{"compound": "Mg2PdNi", "space_group": "P4/mmm, no. 123", "method": "HSE06", "volume of the conventional unit cell [Å³]": 59.34, "number of atoms in the cell": 4, "volume per atom [Å³]": 14.83}
{"compound": "antifluorite dipotassium monosulfide", "method": "CHGNet 0.3.0 (machine-learned potential)", "volume of the unit cell [Å³]": 416.5, "number of formula units Z": 4}
{"compound": "ReIr4", "space_group": "I4/m, no. 87", "method": "MACE-MPA-0 (machine-learned potential)", "cell volume [Å³]": 145.0, "number of atoms in the cell": 10}
{"compound": "TiTa5Ru6", "space_group": "P2/m", "method": "PBEsol", "conventional cell volume (Z = 1) [Å³]": 183.7}
{"compound": "Ruddlesden–Popper Sr3Ti2O7", "space_group": "I4/mmm", "method": "r2SCAN+D3", "unit cell volume [Å³]": 306.7, "number of formula units Z": 2}
{"compound": "LiBiTeO6", "space_group": "Imma", "method": "r2SCAN+rVV10", "volume of the conventional unit cell [Å³]": 550.4, "number of atoms in the cell": 36}
{"compound": "SrCoPd", "space_group": "P2_1/m, no. 11", "method": "r2SCAN", "volume of the conventional unit cell (78 atoms) [Å³]": 1670, "volume per atom [Å³]": 21.41}
{"compound": "ScTaPd6", "space_group": "P4/mmm, no. 123", "method": "SevenNet-0 (machine-learned potential)", "volume of the unit cell [Å³]": 126.6, "number of atoms in the cell": 8, "volume per atom [Å³]": 15.83}
{"compound": "ZrNbCN", "space_group": "P4mm, no. 99", "method": "MACE-MPA-0 (machine-learned potential)", "volume of the unit cell [Å³]": 191.0, "number of atoms in the cell": 16}
{"compound": "Pb4OSe3", "space_group": "P4/nmm, no. 129", "method": "r2SCAN+rVV10", "conventional cell volume [Å³]": 439.2, "number of formula units Z": 2}
{"compound": "CdFeCr4S8", "space_group": "F-43m", "method": "r2SCAN", "unit cell volume [Å³]": 1040, "number of formula units Z": 4, "volume per atom [Å³]": 18.58}
{"compound": "K6CdTe4", "space_group": "P63mc", "method": "r2SCAN", "cell volume [Å³]": 893.2, "number of atoms in the cell": 22}
{"compound": "Ca4SbAs", "space_group": "I4mm, no. 107", "method": "r2SCAN", "unit cell volume [Å³]": 355.5, "number of formula units Z": 2, "volume per atom [Å³]": 29.62}
{"compound": "discandium carbide (Sc2C)", "space_group": "Fd-3m, no. 227", "method": "r2SCAN", "unit cell volume [Å³]": 852.2, "number of formula units Z": 16}
{"compound": "Li5O(BO3)", "space_group": "P1, no. 1", "method": "r2SCAN", "volume of the unit cell [Å³]": 90.20, "number of formula units Z": 1}
{"compound": "Sn4Te5S", "space_group": "C2/m, no. 12", "method": "r2SCAN", "unit cell volume [Å³]": 626.0, "number of formula units Z": 2}
{"compound": "TiRuNi2Ge2", "space_group": "P4mm, no. 99", "method": "PBEsol", "cell volume V (Z = 1) [Å³]": 79.27}
{"compound": "NaGaGe2O6", "space_group": "C2/c, no. 15", "method": "r2SCAN", "unit cell volume [Å³]": 456.0, "number of atoms in the cell": 40, "volume per atom [Å³]": 11.40}
{"compound": "Fe2AlSi", "space_group": "Fm-3m, no. 225", "method": "r2SCAN", "unit cell volume [Å³]": 170.9, "number of atoms in the cell": 16, "volume per atom [Å³]": 10.68}
{"compound": "CuCo2O4H", "space_group": "P321, no. 150", "method": "r2SCAN+U", "conventional cell volume (24 atoms) [Å³]": 210.2}
{"compound": "LaY2Cu", "space_group": "P4/mmm, no. 123", "method": "r2SCAN", "volume of the unit cell [Å³]": 112.8, "number of atoms in the cell": 4, "volume per atom [Å³]": 28.20}
{"compound": "ScNb2O6", "space_group": "P2_1/c, no. 14", "method": "r2SCAN", "conventional cell volume [Å³]": 214.0, "number of atoms in the cell": 18}
{"compound": "YTaCo4B4", "space_group": "P4/mmm, no. 123", "method": "r2SCAN", "volume of the unit cell (Z = 1) [Å³]": 105.7}
{"compound": "Mn3Cr3O8", "space_group": "R-3m", "method": "MACE-MPA-0 (machine-learned potential)", "remark": "not the ground state", "conventional cell volume (hexagonal axes) [Å³]": 483.0, "number of formula units Z": 3}
{"compound": "ZrRh2Ga", "space_group": "Immm, no. 71", "method": "PET-MAD-S 1.6 (machine-learned potential)", "cell volume (Z = 2) [Å³]": 125.1}
{"compound": "AlCr4Se8", "space_group": "F-43m, no. 216", "method": "r2SCAN", "volume of the unit cell (52 atoms) [Å³]": 1128}
{"compound": "WSTe", "space_group": "R3m, no. 160", "method": "PET-MAD-S 1.6+D3(BJ) (machine-learned potential)", "unit cell volume (hexagonal axes, Z = 3) [Å³]": 190.1}
{"compound": "strontium dioxide (SrO2)", "space_group": "I4/mmm, no. 139", "method": "PET-MAD-S 1.6+D3(BJ) (machine-learned potential)", "cell volume [Å³]": 82.75, "number of formula units Z": 2, "volume per atom [Å³]": 13.79}
{"compound": "ZnAl2SnO6", "space_group": "Pna2_1, no. 33", "method": "r2SCAN+rVV10", "unit cell volume (40 atoms) [Å³]": 413.6}
{"compound": "Ga2Mg5Bi", "space_group": "I4/mmm", "method": "r2SCAN", "volume of the unit cell [Å³]": 342.8, "number of formula units Z": 2}
{"compound": "CaSc2Rh3", "space_group": "P4/mmm, no. 123", "method": "r2SCAN", "unit cell volume (Z = 1) [Å³]": 105.2}
{"compound": "Ag2ScCl7", "space_group": "C2/m", "method": "r2SCAN+rVV10", "unit cell volume [Å³]": 989.6, "number of atoms in the cell": 40}